Computed values

Formula & Space group & System & Method & Remark & Result \\
\hline
monoclinic ZrO2 & P21/c & Ca on Zr's site next to interstitial F & r2SCAN meta-GGA & Ca_Zr–F_i can rearrange into a lower defect & metastable triple acceptor level (2-/3-) above E$_{v}$ 1.16 eV \\
monoclinic hafnium oxide & No. 14 & F–S defect pair (F$_{\mathrm{O}}$–S$_{\mathrm{O}}$) & HSE06 hybrid DFT & a level of F_O–S_O may be missing & metastable transition level (4+/3+) above E$_{v}$ 0.54 eV; metastable transition level (4+/3+) below E$_{c}$ 5.15 eV; metastable triple donor level (3+/2+) above E$_{v}$ 2.29 eV; metastable triple donor level (3+/2+) below E$_{c}$ 3.39 eV; metastable double donor level (2+/+) above E$_{v}$ 1.35 eV; metastable double donor level (2+/+) below E$_{c}$ 4.34 eV \\
ordered Hf$_{0.5}$Zr$_{0.5}$O$_{2}$ & No. 7 & Hf-site vacancy (V$_{\mathrm{Hf}}$), ordered alloy phase & HSE06 hybrid DFT & v_Hf can rearrange into a lower defect & metastable triple acceptor level (2-/3-) above E$_{v}$ 2.14 eV; metastable triple acceptor level (2-/3-) below E$_{c}$ 3.44 eV; metastable transition level (3-/4-) above E$_{v}$ 1.69 eV; metastable transition level (3-/4-) below E$_{c}$ 3.89 eV \\